Calculated properties

With r²SCAN+rVV10, we obtain for YB₃O₆ (C2/c, monoclinic) a total spin moment per formula unit of 0.00 μB.

With GGA-PBEsol, we obtain for intermetallic Ni₃In (P6₃/mmc, hexagonal) a net magnetic moment of 0.50 μB/formula unit.

Calculations on intermetallic Pd₆Ag₅Ga (Immm, orthorhombic) with r²SCAN yield a total magnetic moment per formula unit of 0.00 μB.

With r²SCAN+rVV10, we obtain for GaTeCl (Pnnm) a magnetic moment per formula unit of 0.00 μB.

Calculations on rhombohedral perovskite CsGeI₃ with r²SCAN+rVV10 yield a total spin moment of 0.00 μB per formula unit.

Calculations on intermetallic LaRhCu (Pnma, orthorhombic) with r²SCAN yield a total spin moment of 0.00 μB/formula unit.

Calculations on intermetallic TmZr₅ (P6̄2m, hexagonal) with r²SCAN (remark: 4f moments left out) yield a net magnetic moment of 0.00 μB per formula unit.

With r²SCAN+rVV10, we obtain for elpasolite YLiCs₂Cl₆ (Fm3̄m, cubic) a magnetic moment of 0.00 μB per formula unit.

With r²SCAN, we obtain for RbSrHgBi (F-43m) a net magnetisation per formula unit of 0.00 Bohr magnetons.

Calculations on intermetallic Zr₂ZnIn₃ (Cmmm, orthorhombic) with r²SCAN yield a total spin moment of 0.00 μB per formula unit.

With r²SCAN+rVV10, we obtain for lithium strontium gold oxide (LiSr₁₀Au₃O₁₅) (Cm, monoclinic) a total spin moment of 0.00 μB per formula unit.

With AM05, we obtain for iron palladium silicide (Fe₃Pd₄Si) (I4/mmm, tetragonal) (remark: not the ground state) a net moment of 0.00 μB/formula unit.

Calculations on Ni₃Mo₃BP₂ (P6̄2m, hexagonal) with r²SCAN yield a magnetic moment of 0.00 μB per formula unit.

With r²SCAN, we obtain for ZrTcO4 (I-4m2) a total spin moment per formula unit of 0.00 μB.

With optB88-vdW, we obtain for alpha-MnAs (P63/mmc) a magnetic moment of 2.87 μB per formula unit.

With BEEF-vdW, we obtain for molybdenum iodide (MoI₂) (Cmce, orthorhombic) a magnetic moment of 0.00 μB per formula unit.